Compound; Symmetry; Method; Result
La2Ni3AgSn4; P-4m2; r2SCAN; absorptive part ε_2 of the interband dielectric function averaged from 800 to 2500 nm 26
AgHfRuY; P4mm; r2SCAN; "resistivity–mean free path product in the basal plane 12.26 10⁻¹⁶ Ω m²; ρλ product along [001] 12.75 10⁻¹⁶ Ω m²"